- CoFe (R-3m, #166): SevenNet-0 (machine-learned potential) largest normal-mode wavenumber at the simulation cell's Brillouin-zone center 219.4 1/cm
- SnGeSi<sub>6</sub> (Pm, #6): LDA largest normal-mode wavenumber at the simulation cell's Brillouin-zone center 501.4 1/cm, energy relative to the composition-weighted average of GeSi<sub>3</sub> and SnSi<sub>3</sub> in their Pmm2 forms 9.305 meV per atom
- LiMnBr<sub>4</sub> (I-4, #82): PET-OMat-S (machine-learned potential) largest normal-mode wavenumber at the simulation cell's Brillouin-zone center 324.6 1/cm
- α-BaZrP<sub>2</sub>O<sub>8</sub>: MACE-MPA-0 (machine-learned potential) largest normal-mode wavenumber at the simulation cell's Brillouin-zone center 1127 1/cm